First-principles data

Within PBEsol, LaScZn2 in Fm-3m is found to have a direction-averaged ω_p of 3.580 eV, an orientation-averaged ρλ product of 12.38 10⁻¹⁶ Ω m², a Hill-averaged Poisson ratio of 0.316, an aggregate compressional wave velocity V_P of 4.076 km s⁻¹, an isotropic aggregate V_S of 2.113 km s⁻¹ and an elastic-constant Debye temperature T_D of 251.9 K.
InGa2Ge in Pmmm was studied in PBEsol, where its direction-averaged ω_p equals 9.142 eV and its orientation-averaged ρλ product equals 7.680 10⁻¹⁶ Ω m².